First-principles data

Within DFT (r2SCAN), EuZnIO6 [No. 149] is found to have a cell volume V of 116.4 Å³ and a number of atoms in the cell of 9.

Within PBE+U, KCaCrO3 [Cmce] is found to have a cell volume V of 738.7 Å³ and a number of atoms in the cell of 48.

Within optB86b-vdW, BeZn2O3 [No. 44] is found to have a conventional cell volume of 121.3 Å³, a number of formula units Z of 2 and a volume per atom of 10.11 Å³.

Within DFT (r2SCAN), CeZnF6 [No. 148] is found to have a unit cell volume (hexagonal axes) of 373.9 Å³, a number of atoms in the cell of 24 and a volume per atom of 15.58 Å³.

aluminum monotelluride [No. 194] was studied in r2SCAN+rVV10, where its cell volume V equals 251.4 Å³ and its number of atoms in the cell equals 8.

Within DFT (r2SCAN), barium pyrosulfate [No. 2] is found to have a unit cell volume of 380.4 Å³, a number of formula units Z of 2 and a volume per atom of 19.02 Å³.

Re3Pt12Ni [No. 123] was studied in DFT (PBEsol), where its conventional cell volume equals 234.2 Å³ and its number of atoms in the cell equals 16.

open-framework silicon (Si24) was studied in DFT-LDA, where its volume of the unit cell equals 508.4 Å³, its number of atoms in the cell equals 24 and its volume per atom equals 21.18 Å³.

Within DFT (r2SCAN), Sc3NpS6 [No. 11] is found to have a unit cell volume of 414.0 Å³, a number of formula units Z of 2 and a volume per atom of 20.70 Å³.

MoWN2 [Imm2] was studied in DFT (PBE), where its unit cell volume equals 82.07 Å³ and its number of formula units Z equals 2.

LiSi2P3 [No. 44] was studied in PBEsol+D3(BJ), where its cell volume (Z = 2) equals 219.9 Å³ and its volume per atom equals 18.33 Å³.

selenium [No. 12] was studied in PBE+D3(BJ), where its unit cell volume equals 131.7 Å³ and its number of atoms in the cell equals 6.

Within MS2, rhombohedral cesium germanium tribromide is found to have a cell volume V (hexagonal axes) of 533.5 Å³ and a number of atoms in the cell of 15.

Ni4BiAs3P4 [No. 1] was studied in DFT (PBEsol), where its cell volume (12 atoms) equals 181.5 Å³.

Within DFT (PBEsol), ordered AlAs0.8Sb0.2 [No. 8] is found to have a unit cell volume of 481.8 Å³ and a number of atoms in the cell of 20.

Ga3AlTa2Sb2O16 [P1] was studied in DFT (r2SCAN), where its volume of the unit cell equals 257.0 Å³ and its number of formula units Z equals 1.

Within SevenNet-l3i5 (machine-learned potential), TiNb5Al2 [P-4m2] is found to have a unit cell volume of 140.1 Å³ and a number of formula units Z of 1.

Within SCAN+rVV10, gallium(III) sulfide [No. 60] is found to have a volume of the unit cell of 350.3 Å³ and a number of atoms in the cell of 20.

Within DFT (r2SCAN), Ba6PdTi23O54 [No. 6] is found to have a unit cell volume (84 atoms) of 1048 Å³.

LaPtI [No. 164] was studied in DFT (r2SCAN), where its unit-cell volume (Z = 2) equals 202.6 Å³ and its volume per atom equals 33.76 Å³.

zinc telluride [No. 160] was studied in MACE-MPA-0 (machine-learned potential), where its unit cell volume (hexagonal axes, 24 atoms) equals 717.3 Å³ and its volume per atom equals 29.89 Å³.

YZrFe10 [No. 47] was studied in DFT (r2SCAN), where its unit-cell volume equals 172.8 Å³ and its number of formula units Z equals 1.

Within rSCAN, rubidium carbodiimide [No. 12] is found to have a unit-cell volume (10 atoms) of 204.7 Å³.

HgWMoSe4 [No. 11] was studied in r2SCAN+rVV10, where its unit cell volume equals 304.5 Å³, its number of formula units Z equals 2 and its volume per atom equals 21.75 Å³.

Within r2SCAN+SOC, YScSn2 [No. 38] is found to have a volume of the conventional unit cell (8 atoms) of 205.8 Å³.

Within DFT (r2SCAN), LuRu2Si2 [No. 139] is found to have a conventional cell volume (Z = 2) of 161.2 Å³.

NiNbO4 [No. 13] was studied in DFT (r2SCAN), where its cell volume V (Z = 2) equals 123.3 Å³.

CsTl2NbSe4 [I-42m] was studied in DFT (r2SCAN), where its cell volume V (16 atoms) equals 554.6 Å³.

Within SOGGA, ordered Sc0.75Ga0.25N [No. 65] is found to have a cell volume of 172.0 Å³, a number of atoms in the cell of 16 and a volume per atom of 10.75 Å³.

Within r2SCAN+U, NiSc2HfO6 [No. 146] is found to have a cell volume V (hexagonal axes) of 345.3 Å³ and a number of atoms in the cell of 30.

Within DFT (r2SCAN), SmCo4B [No. 191] is found to have a cell volume of 150.5 Å³ and a number of formula units Z of 2.

Within DFT (r2SCAN), La2Y2Ru [No. 12] is found to have a unit-cell volume of 643.4 Å³ and a number of atoms in the cell of 20.